First-principles data

| crystal | space group | theory | remark | result |
|---|---|---|---|---|
| TaIrSi2 | Pmc21, no. 26 | DFT-LDA | - | volume of the unit cell (8 atoms) 112.8 Å³; volume per atom 14.10 Å³ |
| Mg2CdS3 | P3m1, no. 156 | DFT (r2SCAN) | - | volume of the unit cell 443.8 Å³; number of formula units Z 4 |
| BaSrZrTiO6 | F-43m, no. 216 | DFT (r2SCAN) | - | volume of the unit cell 535.8 Å³; number of atoms in the cell 40 |
| Ag16Cd8GeSi7S32 | Cm, no. 8 | r2SCANh | - | volume of the unit cell 2858 Å³; number of formula units Z 2 |
| Zr5Te3I | Cm | DFT (r2SCAN) | - | volume of the unit cell (Z = 2) 455.8 Å³ |
| Bi8Ga16TeS31 | P1, no. 1 | r2SCANh | - | volume of the unit cell (56 atoms) 1410 Å³; volume per atom 25.18 Å³ |
| realgar (tetraarsenic tetrasulfide) | P21/c, no. 14 | r2SCAN+rVV10 | - | volume of the unit cell 800.3 Å³; number of formula units Z 4 |
| BaAlO2(O2) | P-3m1, no. 164 | DFT (r2SCAN) | - | volume of the unit cell 215.1 Å³; number of atoms in the cell 18 |
| Sr2PdO3 | Immm | DFT (r2SCAN) | - | volume of the unit cell 180.8 Å³; number of formula units Z 2 |
| NaRh2B2 | Fddd, no. 70 | DFT (r2SCAN) | - | volume of the unit cell 559.2 Å³; number of formula units Z 8; volume per atom 13.98 Å³ |
| CaPbAg4Ge2S8 | P222, no. 16 | vdW-DF2 | doubtful: it relaxed to a cell whose proportions differ from the given one's by over 8% | volume of the unit cell (Z = 1) 407.5 Å³ |
| MnHgSe2 | R-3m, no. 166 | optPBE-vdW | - | volume of the unit cell (hexagonal axes) 297.2 Å³; number of formula units Z 3 |
| K2Zn3Nb2S9 | P1, no. 1 | DFT (r2SCAN) | - | volume of the unit cell (16 atoms) 432.0 Å³ |
| CdHgZn2S4 | Pm, no. 6 | SevenNet-l3i5+D3(BJ) (machine-learned potential) | - | volume of the unit cell 178.5 Å³; number of atoms in the cell 8 |
| MgHgSe2 | Pmn21 | DFT (PBEsol) | - | volume of the unit cell 220.0 Å³; number of formula units Z 2 |
| lithium tetrabromoaluminate (LiAlBr4) | Cmcm, no. 63 | DFT-LDA | - | volume of the unit cell 610.6 Å³; number of atoms in the cell 24 |